Calculated properties

[r2SCAN] MnSr₃N₃ (space group P6₃/m), +0.5% biaxial strain parallel to (0001): strain normal to the (0001) plane = -0.313 %
[r2SCAN+rVV10] NbHf₂Se₃Te₃ (space group P3m1), -1% biaxial strain parallel to (0001): strain normal to the (0001) plane = 0.495 %
[r2SCAN+rVV10] GePb8C3 (space group P3m1), +0.5% biaxial strain in the (0001) plane: strain normal to the (0001) plane = -0.146 %
[r2SCAN] ordered Mg₀.₂Hg₀.₈S₀.₈Se₀.₂ (space group R3m), +1.6% biaxial strain parallel to (0001): strain normal to the (0001) plane = -1.486 %